Pd16Zr6Si7 (R3m) by DFT-r2SCAN => compression modulus 173 GPa
SnB2ZrS3O3 (P1) by DFT-PBEsol => compression modulus 29 GPa
CuCo8Zr3 (R3m) by DFT-r2SCAN => compression modulus 164 GPa
K7LiSi8 (Pa-3) by DFT-r2SCAN => compression modulus 19 GPa
Pt6PdRh (P4/mmm) by DFT-r2SCAN => compression modulus 248 GPa
Mo2Ta (Fd-3m) by HISS => compression modulus 270 GPa
Ga2InBAs4 (R3m) by DFT-HSE06 => compression modulus 75 GPa
Sc2Y2Si2O (I4/mmm) by DFT-r2SCAN => compression modulus 100 GPa